Simulation summary

| formula | symmetry | system | method | remark | result |
|---|---|---|---|---|---|
| CuMgSi2O6 | C2/c | - | r2SCAN | - | band-gap shift per unit pressure -15.9 meV/GPa; calculated ∂Eg/∂(ln V) 1.35 eV; calculated direct-gap volume deformation potential aV 1.39 eV; logarithmic volume derivative of the magnetic moment 0.01; B 84.6 GPa |
| LaAuN | I4/mmm | - | r2SCAN shifted to the HSE06 gap | - | n(E ⊥ c) at 589 nm 2.70; refractive index along the c axis at 589 nm 3.84 |
| Sr2CuPdO5 | Cmc21 | - | r2SCAN+U | - | Cu-site Vzz 7.19 ×10²¹ V/m²; copper electric field gradient (EFG) asymmetry parameter 0.88; magnitude of the Cu quadrupole coupling constant 38.2 MHz; highest ν_NQR(Cu) 21.5 MHz |
| Al2MnWO8 | Cmmm | - | r2SCAN | - | calculated band-gap energy 1.07 eV |
| Y2TeS2 | Immm | - | r2SCAN+rVV10 | - | shear elastic modulus 25.0 GPa; Young's modulus (Y) 64.5 GPa; Poisson's ratio 0.29; density 4.11 g/cc; B 49.7 GPa; elastic anisotropy (universal index) 1.8 |
| MgAs4 | P41212 | phosphorus-on-arsenic substitution, 8b position, fractional coordinates 0.02, 0.9, 0.13, optimal growth conditions for forming the defect | r2SCAN with HSE06 band edges | - | formation energy at the VBM for charge state 0 0.12 eV |
| CoSi3P3 | P21 | - | r2SCAN | - | stiffness coefficient c46 -2.7 GPa |
| ScNi3Ga2 | P63/mmc | -3% axial strain in the [0001] direction | HISS+SOC | - | density of states within about 0.4 eV of the Fermi energy 0.301 states/eV per atom |
| WMo2 | P-1 | external pressure of 5 GPa | r2SCAN | - | longest Mo–neighbour distance in the first coordination sphere 2.726 angstrom; volume change -1.654 % |
| SrYCuTeS2 | Cmcm | - | r2SCAN + spin-orbit coupling | The undoped crystal's own electrons and holes change the coefficient by 10 μV/K or more up to 10¹⁸ per cm³ at 900 K, and the second set's often at heavier doping and lower temperature too. Those values hang on the gap, and on giving electrons and holes the same relaxation time. r2SCAN usually makes a gap too narrow. HSE06 gives these bands a gap of 1.42 eV | S_undoped(600 K) 114 uV/K; S_undoped(900 K) 56 uV/K |
| Ti3Pd4Sb4 | I-42m | - | r2SCAN | - | average Ti Bader charge 1.49 e; average Pd Bader charge -1.02 e; average Sb Bader charge -0.09 e |
| Ni5Pt6Zn | Immm | - | r2SCAN | - | calculated band-gap energy 0.00 eV |
| Cu3(TeO3)2Br2 | C2/m | - | HSE06 | - | calculated minimum direct band gap 3.29 eV; calculated band gap including spin-orbit coupling 3.04 eV |
| KTl2TbCl6 | P21/c | - | r2SCAN+rVV10 | 4f levels left out | calculated minimum direct band gap 4.69 eV |
| LaAg2BiO2Se2 | P4mm | - | HSE06 + spin-orbit coupling | - | ratio of a-axis electrical conductivity to relaxation time at 600 K without doping 0.0018 ×10¹⁸ per Ω m s; ratio of a-axis electrical conductivity to relaxation time at 900 K without doping 0.061 ×10¹⁸ per Ω m s; intrinsic c-axis conductivity normalised by the relaxation time τ at 600 K 0.00042 ×10¹⁸ per Ω m s; intrinsic c-axis conductivity normalised by the relaxation time τ at 900 K 0.014 ×10¹⁸ per Ω m s |
| glassy SnInZrOx (Sn:In:Zr = 46:27:27) | - | - | r2SCAN+rVV10 | a learned potential made the glass | Cahill-Watson-Pohl minimum thermal conductivity at T = 300 K 0.98 W/mK; high-temperature minimum thermal conductivity (Cahill model) 1.1 W/mK; longitudinal sound speed cL 5.44 km/s; shear wave velocity 2.78 km/s |
| La3MoO7 | P212121 | at 300 K | r2SCAN+U | - | frequency at which the normalised accumulated lattice thermal conductivity for 100 nm crystallites reaches 50% 53 cm-1; frequency at which the normalised accumulated lattice thermal conductivity for 100 nm crystallites reaches 90% 219 cm-1 |
| BaGdO | P4/nmm | - | r2SCAN | - | cell volume per atom 34.8 Å³/atom |
| Sr2Cu2HfS5 | C2/m | - | r2SCAN | - | B/G 1.85; longitudinal wave velocity 4.58 km/s; sound velocity vT (shear mode) 2.57 km/s; Debye sound velocity vD 2.86 km/s; TD 310 K; amorphous limit of the lattice thermal conductivity 0.72 W/mK |
| Fe6O7F5 | C2 | at 300 K | r2SCAN+U | - | median mean free path of heat-carrying phonons 24 nm; median speed of heat-carrying phonons 3.5 km/s; median τph (heat carriers) 6.2 ps |
| ordered KBr0.25Cl0.75 | Cmmm | - | r2SCAN+rVV10 | - | average K Bader charge 0.85 e; average Br Bader charge -0.82 e; average Cl Bader charge -0.85 e |
| Zr3S4Te2 | P3m1 | -3% biaxial strain in the (0001) plane | LAK | - | density of states within about 0.2 eV of the Fermi energy 0.254 states/eV per atom |
| BaAlF6 | R-3m | - | r2SCAN | - | site-projected magnetic moment of F 0.16 Bohr magnetons |
| rock-salt barium monoxide | Fm-3m | - | r2SCAN | - | constant-volume temperature coefficient of the bandgap at 300 K -0.13 meV/K; electron-phonon zero-point renormalization of the band gap (fixed lattice) -292 meV; constant-volume vibrational band-gap renormalisation at 300 K -284 meV |
| Hf5Bi | Cmmm | - | r2SCAN | - | avg. Bader vol. (Hf) 20.8 Å3; avg. Bader vol. (Bi) 30.9 Å3 |
| C16H18ClNO2 | P21 | - | r2SCAN+rVV10 | - | E_above_hull 165 meV atom⁻¹; cohesive energy (E_coh) 4.86 eV atom⁻¹; density 1.38 g/cc |
| Ba2WS5 | I4mm | - | r2SCAN+rVV10 | - | mean onsite force constant of the barium atoms 53 N/m; mean onsite force constant of the tungsten atoms 379 N/m; mean onsite force constant of the sulfur atoms 126 N/m |
| Bi3CuO6 | P2/m | - | r2SCAN | - | high-frequency dielectric constant 7.98; index of refraction 2.83; optical anisotropy Δn 0.374; below-bandgap Fresnel reflectance 0.228; electronic polarizability αe 24.4 Å³ per formula unit; wavenumber of the highest-lying longitudinal polar phonon 616 cm-1 |
| Eu2Ir2O7 | Fd-3m | - | r2SCAN | - | avg. Bader vol. (Eu) 14.9 Å3; avg. Bader vol. (Ir) 12.3 Å3; avg. Bader vol. (O) 11.7 Å3 |
| ScC (scandium monocarbide) | Pnma | (010) face | r2SCAN | - | surface formation energy 2.15 J m⁻² |
| Ba4CuAsS3 | P63/mmc | - | r2SCAN | - | B0 48 GPa |
| NaLa2TaO6 | P21/c | +2.25% shear strain between [010] and [100] | PBEsol | - | softest optical mode frequency at q = 0 (negative if unstable) 57.15 cm-1 |